DFT results

At the DFT-r2SCAN level, La2TiO5 [Cmc21] shows a mass density of 5.39 g/cm3, a signed distance to the hull of all other phases (positive above) of 85 meV atom⁻¹ and an atomisation energy per atom of 6.94 eV per atom. When La2TiO5 (Pnma) is measured, the density is 5500 kg/m³, or 5.5 g/cm³.
According to r2SCAN+rVV10, amorphous Zn$_{0.52}$Sn$_{0.42}$Mg$_{0.06}$O$_{1.42}$ (remark: a learned potential made the glass) has a ρ of 6.046 g/cm3, an elastic modulus of 111 GPa, an average cation CN of 5.05, a mean nearest-neighbour bond distance of 2.038 Å and a ΔE$_f$ of -1.74 eV per atom.
According to DFT-r2SCAN, BaB$_6$O$_{10}$ [P2$_1$, #4] has a mass density of 4.19 g/cm3, a signed distance to the hull of all other phases (positive above) of 21 meV atom⁻¹ and an atomisation energy per atom of 6.69 eV per atom.
According to r2SCAN+rVV10, amorphous Hf$_{0.76}$Y$_{0.18}$Si$_{0.06}$O$_{1.91}$ (remark: a learned potential made the glass) has a ρ of 8.423 g/cm3, an elastic modulus of 144.828 GPa, an average cation CN of 6.299, a mean nearest-neighbour bond distance of 2.126 Å and a ΔE$_f$ of -3.721 eV per atom.
At the DFT-r2SCAN level, Pd$_2$Ni [P$\bar{3}$m1, #164] shows a mass density of 10.87 g/cm3, a signed distance to the hull of all other phases (positive above) of 5 meV atom⁻¹, an atomisation energy per atom of 4.30 eV per atom and a DOS at E$_F$ of 0.54 per eV per atom.
At the r2SCAN+rVV10 level, amorphous Ge15Sb13Te72 (remark: a learned potential made the glass) shows a ρ of 5.63 g/cm3.
At the DFT-r2SCAN level, Ba$_5$Re$_3$O$_{18}$N [P6$_3$cm, #185] shows a mass density of 6.06 g/cm3.
According to r2SCAN+D4, Hg$_3$Cl$_2$ [Fdd2, #43] has a mass density of 7.70 g/cm3.
According to DFT-r2SCAN, Ta$_8$SiC$_3$ [P$\bar{3}$m1, #164] has a mass density of 14.16 g/cm3, a mean NN distance of 2.238 Å, a lattice parameter a of 6.393 Å, a c of 5.010 Å, an average bond length from C to its 6 closest atoms of 2.228 Å and an average bond length from Si to its 6 closest atoms of 2.367 Å.
According to DFT-r2SCAN, CuLi$_4$NaAs$_2$ [Cc, #9] has a mass density of 3.39 g/cm3 and an atomisation energy per atom of 2.75 eV per atom.
According to DFT-r2SCAN, Zr5GaBi [Pm] has a mass density of 7.75 g/cm3, a signed distance to the hull of all other phases (positive above) of 40 meV atom⁻¹, an atomisation energy per atom of 5.21 eV per atom and a DOS at E$_F$ of 0.58 per eV per atom.
At the r2SCAN+rVV10 level, amorphous Hf$_{0.45}$Al$_{0.26}$Zr$_{0.22}$Ti$_{0.07}$O$_{1.87}$ (remark: a learned potential made the glass) shows a ρ of 6.94 g/cm3.
According to r2SCAN+rVV10, CdMg$_2$SeS$_2$ [P3m1, #156] has a mass density of 4.37 g/cm3, a signed distance to the hull of all other phases (positive above) of 73 meV atom⁻¹ and an atomisation energy per atom of 3.60 eV per atom.
At the a learned potential level, amorphous Si$_{0.59}$Ta$_{0.28}$Al$_{0.13}$O$_x$N$_y$ (N/(N+O) = 0.24) shows a ρ of 4.077 g/cm3, an atomic number density ρ$_0$ of 70.405 atoms/nm³ and an average cation coordination of 4.309.
According to r2SCAN+rVV10, amorphous In8Se61S31 (remark: a learned potential made the glass) has a ρ of 3.80 g/cm3.
At the r2SCAN+rVV10 level, Cu5Si2 [Cmcm] shows a mass density of 7.19 g/cm3, a signed distance to the hull of all other phases (positive above) of 117 meV atom⁻¹, an atomisation energy per atom of 4.29 eV per atom and a DOS at E$_F$ of 0.32 per eV per atom.
According to r2SCAN+rVV10, GeTe$_3$ [P4/mmm, #123] has a mass density of 6.42 g/cm3, a signed distance to the hull of all other phases (positive above) of 107 meV atom⁻¹, an atomisation energy per atom of 2.82 eV per atom and a DOS at E$_F$ of 0.32 per eV per atom.
At the r2SCAN+rVV10 level, K2TcBr2Cl4 [C2/m] shows a mass density of 3.24 g/cm3.
According to DFT-r2SCAN, Y$_2$CsRbSe$_4$ [P$\bar{6}$m2, #187] has a mass density of 4.677 g/cm3, a mean NN distance of 3.050 Å, a lattice parameter a of 4.231 Å, a c of 16.31 Å and a mean distance between the yttrium site and the 6 closest atoms of 2.896 Å.
According to r2SCAN+rVV10, amorphous Sn77Si23 oxide (remark: a learned potential made the glass) has a ρ of 5.482 g/cm3, an elastic modulus of 102.780 GPa, an average cation CN of 5.384, a mean nearest-neighbour bond distance of 1.989 Å and a ΔE$_f$ of -1.963 eV per atom.
At the DFT-r2SCAN level, CrFeMnCoN$_4$ [I$\bar{4}$, #82] shows a mass density of 5.41 g/cm3, a signed distance to the hull of all other phases (positive above) of 80 meV atom⁻¹, an atomisation energy per atom of 4.75 eV per atom and a DOS at E$_F$ of 0.21 per eV per atom.
According to r2SCAN+rVV10, amorphous Zr$_{0.37}$La$_{0.31}$Al$_{0.25}$Nb$_{0.07}$O$_{1.755}$ (remark: a learned potential made the glass) has a ρ of 5.262 g/cm3, an elastic modulus of 117 GPa, an average cation CN of 6.15, a mean nearest-neighbour bond distance of 2.202 Å and a ΔE$_f$ of -3.55 eV per atom.
According to r2SCAN+rVV10, RhAsSe [P2$_1$3, #198] has a mass density of 8.10 g/cm3, a signed distance to the hull of all other phases (positive above) of 10 meV atom⁻¹ and an atomisation energy per atom of 4.54 eV per atom. In the lab, RhAsSe (pyrite-type derivative) shows a density of 8.16 g/cm³ (298 K, X-ray density).
According to DFT-r2SCAN, cubic double perovskite NbScPb$_2$O$_6$ has a mass density of 8.008 g/cm3, a mean NN distance of 2.172 Å, a lattice parameter a of 8.132 Å and a mean distance between the scandium site and the 6 closest atoms of 2.083 Å.